DFT results

| formula | functional | valence offset (film less substrate) [eV] | conduction offset (film less substrate) [eV] |
|---|---|---|---|
| PbFCl-type LaSF (001) on a cubic CaS (100) substrate | r2SCAN+rVV10 with HSE06 band edges | -0.0810 | -1.12 |
| Fm-3m CaF2(110) on P42/mnm SnO2(110), fit 2 | r2SCAN+rVV10 with HSE06 band edges | -1.79 | 4.85 |
| orthorhombic KCuO<sub>2</sub> (010) on a tetragonal CuInSe<sub>2</sub> (110) substrate | r2SCAN+rVV10 with HSE06 band edges | 0.00 | 2.20 |
| scheelite CaWO<sub>4</sub> (001) on a β-In<sub>2</sub>S<sub>3</sub> (001) substrate | r2SCAN+rVV10 with HSE06 band edges | -2.24 | 1.41 |